Within r²SCAN, Ga2Rh7Sr3 (R-3m, No. 166) is found to have a Sr 4d partial density of states at the Fermi level per eV per Sr atom of 0.10, a Rh 4d partial density of states at the Fermi level per eV per Rh atom of 0.49, a Ga 4s partial density of states at the Fermi level per eV per Ga atom of 0.025 and a Ga 4p partial density of states at the Fermi level per eV per Ga atom of 0.12.

Within r²SCAN, Sn6Ga2Ba (P4/mmm, No. 123) is found to have a Ba 5d partial density of states at the Fermi level per eV per Ba atom of 0.39, a Ga 4s partial density of states at the Fermi level per eV per Ga atom of 0.12, a Ga 4p partial density of states at the Fermi level per eV per Ga atom of 0.28, a Sn 5s partial density of states at the Fermi level per eV per Sn atom of 0.087 and a Sn 5p partial density of states at the Fermi level per eV per Sn atom of 0.37.

RuMo2Nb3 (P4/mmm, No. 123) was studied in r²SCAN, where its Nb 4d partial density of states at the Fermi level per eV per Nb atom equals 0.43, its Mo 4d partial density of states at the Fermi level per eV per Mo atom equals 1.00 and its Ru 4d partial density of states at the Fermi level per eV per Ru atom equals 0.65.

Within r²SCAN, Rh2MgSb (I4/mmm, No. 139) is found to have a Rh 4d partial density of states at the Fermi level per eV per Rh atom of 0.41, a Sb 5s partial density of states at the Fermi level per eV per Sb atom of 0.069 and a Sb 5p partial density of states at the Fermi level per eV per Sb atom of 0.27.

Within r²SCAN, Fe2Si (P-62m, No. 189) is found to have a Fe 3d partial density of states at the Fermi level per eV per Fe atom of 0.55 and a Si 3p partial density of states at the Fermi level per eV per Si atom of 0.095.

Within r²SCAN, Eu5Si3H (I422, No. 97) is found to have a Eu 5d partial density of states at the Fermi level per eV per Eu atom of 0.30, a Eu 4f partial density of states at the Fermi level per eV per Eu atom of 1.28, a Si 3p partial density of states at the Fermi level per eV per Si atom of 0.47 and a H 1s partial density of states at the Fermi level per eV per H atom of 0.008.

Li3Si9B36C (R3m, No. 160) was studied in r²SCAN, where its Si 3p partial density of states at the Fermi level per eV per Si atom equals 0.59, its B 2p partial density of states at the Fermi level per eV per B atom equals 0.19 and its C 2p partial density of states at the Fermi level per eV per C atom equals 0.39.

Within r²SCAN, Sc3PdN (Pm-3m) is found to have a Sc 3d partial density of states at the Fermi level per eV per Sc atom of 0.89, a Pd 4d partial density of states at the Fermi level per eV per Pd atom of 0.26 and a N 2p partial density of states at the Fermi level per eV per N atom of 0.032.

InAu6Ag2 (C2/m, No. 12) was studied in r²SCAN, where its Ag 4d partial density of states at the Fermi level per eV per Ag atom equals 0.052, its Au 5d partial density of states at the Fermi level per eV per Au atom equals 0.079, its In 5s partial density of states at the Fermi level per eV per In atom equals 0.13 and its In 5p partial density of states at the Fermi level per eV per In atom equals 0.44.

Within r²SCAN, ZnSc2Se (Cmcm, No. 63) is found to have a Sc 3d partial density of states at the Fermi level per eV per Sc atom of 1.03, a Zn 3d partial density of states at the Fermi level per eV per Zn atom of 0.025 and a Se 4p partial density of states at the Fermi level per eV per Se atom of 0.050.

Ir2CoFe (P4/mmm, No. 123) was studied in r²SCAN, where its Fe 3d partial density of states at the Fermi level per eV per Fe atom equals 0.29, its Co 3d partial density of states at the Fermi level per eV per Co atom equals 0.72 and its Ir 5d partial density of states at the Fermi level per eV per Ir atom equals 0.59.

Within r²SCAN, Fe2GdGeP (I4mm, No. 107) is found to have a Gd 5d partial density of states at the Fermi level per eV per Gd atom of 0.27, a Gd 4f partial density of states at the Fermi level per eV per Gd atom of 0.033, a Fe 3d partial density of states at the Fermi level per eV per Fe atom of 0.59, a Ge 4s partial density of states at the Fermi level per eV per Ge atom of 0.012, a Ge 4p partial density of states at the Fermi level per eV per Ge atom of 0.093 and a P 3p partial density of states at the Fermi level per eV per P atom of 0.070.

Ga3Cu (P4/mmm, No. 123) was studied in r²SCAN, where its Cu 3d partial density of states at the Fermi level per eV per Cu atom equals 0.082, its Ga 4s partial density of states at the Fermi level per eV per Ga atom equals 0.098 and its Ga 4p partial density of states at the Fermi level per eV per Ga atom equals 0.24.

Zn11CuMg17 (Cm, No. 8) was studied in r²SCAN, where its Cu 3d partial density of states at the Fermi level per eV per Cu atom equals 0.061 and its Zn 3d partial density of states at the Fermi level per eV per Zn atom equals 0.006.

AlZnFe7Zr3 (R3m, No. 160) was studied in r²SCAN, where its Zr 4d partial density of states at the Fermi level per eV per Zr atom equals 0.50, its Fe 3d partial density of states at the Fermi level per eV per Fe atom equals 0.37, its Zn 3d partial density of states at the Fermi level per eV per Zn atom equals 0.027 and its Al 3p partial density of states at the Fermi level per eV per Al atom equals 0.32.

Within r²SCAN, In2AuSc (P4/mmm, No. 123) is found to have a Sc 3d partial density of states at the Fermi level per eV per Sc atom of 0.88, an Au 5d partial density of states at the Fermi level per eV per Au atom of 0.12, an In 5s partial density of states at the Fermi level per eV per In atom of 0.044 and an In 5p partial density of states at the Fermi level per eV per In atom of 0.26.

Ga2Au2Ni3 (R-3m, No. 166) was studied in r²SCAN, where its Ni 3d partial density of states at the Fermi level per eV per Ni atom equals 0.67, its Au 5d partial density of states at the Fermi level per eV per Au atom equals 0.13, its Ga 4s partial density of states at the Fermi level per eV per Ga atom equals 0.088 and its Ga 4p partial density of states at the Fermi level per eV per Ga atom equals 0.37.

Within r²SCAN+U, Fe4MgP12O36 (P1, No. 1) is found to have a Fe 3d partial density of states at the Fermi level per eV per Fe atom of 3.29, a P 3p partial density of states at the Fermi level per eV per P atom of 0.009 and an O 2p partial density of states at the Fermi level per eV per O atom of 0.029.

Within r²SCAN, RhIr2Pd (R-3m) is found to have a Rh 4d partial density of states at the Fermi level per eV per Rh atom of 1.50, an Ir 5d partial density of states at the Fermi level per eV per Ir atom of 1.10 and a Pd 4d partial density of states at the Fermi level per eV per Pd atom of 0.99.

Within r²SCAN, IrRhLaP2 (P4/nmm, No. 129) is found to have a La 5d partial density of states at the Fermi level per eV per La atom of 0.51, a La 4f partial density of states at the Fermi level per eV per La atom of 0.095, a Rh 4d partial density of states at the Fermi level per eV per Rh atom of 0.81, an Ir 5d partial density of states at the Fermi level per eV per Ir atom of 0.28 and a P 3p partial density of states at the Fermi level per eV per P atom of 0.28.

Within r²SCAN, CuAg2Zn (Imm2) is found to have a Cu 3d partial density of states at the Fermi level per eV per Cu atom of 0.077, an Ag 4d partial density of states at the Fermi level per eV per Ag atom of 0.039 and a Zn 3d partial density of states at the Fermi level per eV per Zn atom of 0.005.

Zn2MoTi5 (I4/mmm, No. 139) was studied in r²SCAN, where its Ti 3d partial density of states at the Fermi level per eV per Ti atom equals 1.03, its Mo 4d partial density of states at the Fermi level per eV per Mo atom equals 0.46 and its Zn 3d partial density of states at the Fermi level per eV per Zn atom equals 0.021.

Within r²SCAN, BiIn12Mg3 (P4/mmm, No. 123) is found to have an In 5s partial density of states at the Fermi level per eV per In atom of 0.12, an In 5p partial density of states at the Fermi level per eV per In atom of 0.31, a Bi 6s partial density of states at the Fermi level per eV per Bi atom of 0.042 and a Bi 6p partial density of states at the Fermi level per eV per Bi atom of 0.62.

Within r²SCAN, Pt6Ba2GeSb (R-3m, No. 166) is found to have a Ba 5d partial density of states at the Fermi level per eV per Ba atom of 0.27, a Pt 5d partial density of states at the Fermi level per eV per Pt atom of 0.27, a Ge 4s partial density of states at the Fermi level per eV per Ge atom of 0.070, a Ge 4p partial density of states at the Fermi level per eV per Ge atom of 0.42, a Sb 5s partial density of states at the Fermi level per eV per Sb atom of 0.078 and a Sb 5p partial density of states at the Fermi level per eV per Sb atom of 0.16.

CaNiCuSi2 (I-4m2) was studied in r²SCAN, where its Ca 3d partial density of states at the Fermi level per eV per Ca atom equals 0.39, its Ni 3d partial density of states at the Fermi level per eV per Ni atom equals 0.70, its Cu 3d partial density of states at the Fermi level per eV per Cu atom equals 0.15 and its Si 3p partial density of states at the Fermi level per eV per Si atom equals 0.44.

Within r²SCAN, rocksalt NdP is found to have a Nd 5d partial density of states at the Fermi level per eV per Nd atom of 0.070 and a P 3p partial density of states at the Fermi level per eV per P atom of 0.089.

SnZn5Sc2 (Cmcm, No. 63) was studied in r²SCAN, where its Sc 3d partial density of states at the Fermi level per eV per Sc atom equals 0.85, its Zn 3d partial density of states at the Fermi level per eV per Zn atom equals 0.008, its Sn 5s partial density of states at the Fermi level per eV per Sn atom equals 0.005 and its Sn 5p partial density of states at the Fermi level per eV per Sn atom equals 0.12.

Within r²SCAN, Al3Co20B6 (Fm-3m, No. 225) is found to have a Co 3d partial density of states at the Fermi level per eV per Co atom of 1.04, an Al 3p partial density of states at the Fermi level per eV per Al atom of 0.32 and a B 2p partial density of states at the Fermi level per eV per B atom of 0.24.

Within r²SCAN, Pd5Pt6In (Immm) is found to have a Pd 4d partial density of states at the Fermi level per eV per Pd atom of 1.27, a Pt 5d partial density of states at the Fermi level per eV per Pt atom of 1.46, an In 5s partial density of states at the Fermi level per eV per In atom of 0.052 and an In 5p partial density of states at the Fermi level per eV per In atom of 0.15.

AlV4SiC2 (P-6m2, No. 187) was studied in r²SCAN, where its V 3d partial density of states at the Fermi level per eV per V atom equals 0.80, its Al 3p partial density of states at the Fermi level per eV per Al atom equals 0.058, its Si 3p partial density of states at the Fermi level per eV per Si atom equals 0.18 and its C 2p partial density of states at the Fermi level per eV per C atom equals 0.036.

Nb5Sr10O14N5 (C2/m, No. 12) was studied in r²SCAN, where its Sr 4d partial density of states at the Fermi level per eV per Sr atom equals 0.015, its Nb 4d partial density of states at the Fermi level per eV per Nb atom equals 0.29, its O 2p partial density of states at the Fermi level per eV per O atom equals 0.008 and its N 2p partial density of states at the Fermi level per eV per N atom equals 0.038.

Within r²SCAN, MgCrIr2 (P4/mmm) is found to have a Cr 3d partial density of states at the Fermi level per eV per Cr atom of 0.36 and an Ir 5d partial density of states at the Fermi level per eV per Ir atom of 0.24.